DFT results

rev-vdW-DF2 run on K2Ta3Cl9 [C2/m] finished: total spin moment = 0.00 μB per formula unit